TiGe3 (Cmcm)
functional: r2SCAN
unit-cell volume: 2806 Å³
number of atoms in the cell: 160

Zn2Au4MnTi (P4/mmm)
functional: PBEsol
volume of the unit cell: 125.4 Å³
number of atoms in the cell: 8
volume per atom: 15.68 Å³

Ir4SO3Cl4 (P3m1)
functional: HSE06+D3
unit cell volume (12 atoms): 196.4 Å³

GeTa2O7 (C2/c)
functional: r2SCAN+rVV10
unit cell volume (Z = 4): 436.4 Å³